Computed values

orthorhombic Ba2AgAu (Pmc21, orthorhombic); r²SCAN; absorption of a small sphere in water (400 to 700 nm): 36 μm²/μm³; absorption of a small sphere in water (700 to 1350 nm): 8.1 μm²/μm³
tetragonal Sr2MnAsO6 (I4/m, tetragonal), neutral vacant Mn site, 40-atom cell; HISS; calculated widest gap near the Fermi level: 1.544 eV; calculated gap between filled and empty levels: 1.544 eV; net spin moment of the cell: 9 μB; largest spin moment on one atom: 2.816 μB
orthorhombic KY(BH4)4 (potassium yttrium borohydride) (Cmcm, orthorhombic); HSE06; electronic permittivity: 2.27; refractive index: 1.51; birefringence: 0.001; reflectance below the gap: 0.041; electronic polarisability: 17.9 Å³ per formula unit
orthorhombic BaBi2Se4 (Cmcm, orthorhombic); r2SCAN+rVV10 (remark: has imaginary modes); most imaginary phonon frequency: -20 cm-1; highest phonon frequency: 196 cm-1; highest longitudinal phonon frequency at gamma: 196 cm-1
monoclinic La4Bi2TeSe (P2/m, monoclinic); r2SCAN+rVV10; elastic constant (C44): 51.1 GPa; elastic constant (C55): 50.4 GPa; elastic constant (C66): 34.7 GPa; elastic constant (C15): -23.7 GPa; elastic constant (C25): 22.4 GPa; elastic constant (C35): 0.0 GPa
trigonal Co2Al (P-3m1, trigonal), (10-10)-oriented surface; r²SCAN; work function: 4.40 eV
YSc5Pt6 (Cmmm); r²SCAN; colour CIELAB (L*): 78; colour CIELAB (a*): -6; colour CIELAB (b*): 35; colour CIELAB (C*): 36
monoclinic Ba2Bi2O5 (P21/c, monoclinic), at 3 GPa; HSE06; calculated smallest direct gap: 2.946 eV
F-43m CdTe(110) on P-4m2 CdZnTe2(100) [zincblende (110)], fit 3; r2SCAN+rVV10 (remark: this method missed its lab check); valence offset (film less substrate): -0.17 eV; conduction offset (film less substrate): -0.36 eV
tetragonal CeCo2Si2 (I4/mmm, tetragonal); r²SCAN; field gradient Vzz (Co): -2.23 ×10²¹ V/m²; field gradient's asymmetry (Co): 0.00; quadrupole coupling size (Co): 22.6 MHz; highest NQR line (Co): 4.85 MHz; field gradient Vzz (Si): 2.92 ×10²¹ V/m²; field gradient's asymmetry (Si): 0.00
hexagonal LaCu6Ga4 (P-6m2, hexagonal); r²SCAN; colour CIELAB (L*): 83; colour CIELAB (a*): 1; colour CIELAB (b*): 11; colour CIELAB (C*): 11
triclinic C9H6FNO3S (P-1, triclinic); r2SCAN+rVV10; shear modulus: 5.8 GPa; Young's modulus: 15.2 GPa; Poisson ratio: 0.32; density: 1.75 g/cm³; hydrostatic bulk modulus: 12.7 GPa; universal anisotropy index: 4.9
rhombohedral TlGaPAs (R3m, rhombohedral), on the lattice of InGaPAs; PET-MAD-S 1.6 (machine-learned potential); lowest optical phonon at the zone centre (negative if imaginary): 26.81 cm⁻¹
orthorhombic CsCF5 (Amm2, orthorhombic); r2SCAN shifted to the HSE06 gap; refractive index at long wavelengths: 1.39; electronic permittivity: 1.93; refractive index at 589 nm: 1.39; birefringence at long wavelengths: 0.012; birefringence at 589 nm: 0.013; Abbe number: 92
orthorhombic CoNi5Pt6 (Immm, orthorhombic); r²SCAN; field gradient Vzz (Co): -4.02 ×10²¹ V/m²; quadrupole coupling size (Co): 40.8 MHz; highest NQR line (Co): 8.73 MHz
monoclinic Sr2CaScSe4 (P2/m, monoclinic); r2SCAN+rVV10; resistivity times mean free path along worst axis: 35.6 ×10⁻¹⁶ Ω m²; spin polarisation of current: 3 %